Compound; Symmetry; Method; Shear modulus [GPa]; Young's modulus (Y) [GPa]; Poisson coefficient; Mass per unit volume [g/cc]; Modulus of hydrostatic compression [GPa]; Universal anisotropy
Sc4Hf2Zr; Immm, #71; r²SCAN; 45.0; 112; 0.24; 6.29; 72.6; 0.33
Cu8Ga; I4/mmm, #139; r²SCAN; 52.4; 141; 0.35; 9.08; 157; 2.1